DFT results

Compound	Space group	Case	Method	Remark	Result
LaAuCdSb2 (lanthanum gold cadmium antimonide)	P3m1	-	vdW-DF3-opt2	-	lowest optical phonon at the zone centre (negative if imaginary) 48.84 cm⁻¹
HfSiO4	I41/amd	P on Si's site next to a vacancy of Si	HSE06	P_Si–v_Si(-3) may not be converged; P_Si–v_Si can rearrange into a lower defect	transition level above valence band (0/-3) 2.84 eV; transition level below conduction band (0/-3) 4.40 eV
Pt4Ge3Sb2Te3	R3	-	r2SCAN+rVV10	-	magnetic moment 0.00 μB/atom
C2H9N4O5P	P-1	-	r2SCAN+rVV10	-	field gradient Vzz (P) -3.53 ×10²¹ V/m²; field gradient's asymmetry (P) 0.58
Ti-V-Zn compound Ti3VZn2	P4/mmm	-	r2SCAN with spin–orbit coupling	-	orbital moments (spins along c, V) -0.022 μB; orbital moments (spins along b, V) -0.019 μB
K4P3 (potassium phosphide)	Cmcm	-	r2SCAN with spin–orbit coupling	The undoped crystal's own electrons and holes change the coefficient by 10 μV/K or more up to 10²¹ per cm³ at 300 K, up to 10²¹ at 600 K and up to 10²¹ at 900 K, and the second set's often at heavier doping and lower temperature too. Those values, of which some even have their sign reversed, hang on the overlap, and on giving electrons and holes the same relaxation time. r2SCAN can close a real gap. HSE06 gives these bands no gap	undoped conductivity over relaxation time (c, 300 K) 12 ×10¹⁸ per Ω m s; undoped conductivity over relaxation time (c, 600 K) 14 ×10¹⁸ per Ω m s; undoped conductivity over relaxation time (c, 900 K) 16 ×10¹⁸ per Ω m s
MgMnUO6	P42nm	-	r2SCAN+U	-	hole mass (in the ab plane) 4.1 m_e; hole mass (along c) 1.3 m_e
amorphous Ga2O3	-	I on O's site, mean over sites	HSE06	this method failed its lab check; a learned potential made the glass; only 2 of 6 sites gave a value	transition level above valence band (+1/0) 4.19 eV; transition level below conduction band (+1/0) -0.41 eV; transition level above valence band (0/-1) 2.90 eV; transition level below conduction band (0/-1) 0.88 eV
HgPuV2O8 (mercury plutonium vanadium oxide)	C2/m	-	r²SCAN	-	volume 16.9 Å³/atom
gallium molybdate (Ga2Mo3O12)	P21/c	(001) surface plane, on: cation	r2SCAN+U	-	adsorption energy of H2O on a metal or metalloid ion -1.03 eV; adsorption energy of NH3 on a metal or metalloid ion -1.45 eV; adsorption energy of H2O on a metal or metalloid ion less that of NH3 0.42 eV
ZrO2–SiO2–TiO2–Al2O3 glass (73.8 mol% ZrO2, 13.3 mol% SiO2, 10.3 mol% TiO2, 2.6 mol% Al2O3)	-	-	r2SCAN with HSE06's shift	a learned potential made the glass	calculated Tauc gap 4.552 eV; refractive index at 633 nm 2.110
Al5C3N	P63/mmc	Ni on Al's site, site 4f at 1/3 2/3 0.05	r2SCAN with HSE06 band edges	-	transition level above valence band (+1/0) 0.42 eV; transition level below conduction band (+1/0) 1.90 eV; transition level above valence band (0/-1) 0.80 eV; transition level below conduction band (0/-1) 1.52 eV; transition level above valence band (-1/-2) 1.54 eV; transition level below conduction band (-1/-2) 0.77 eV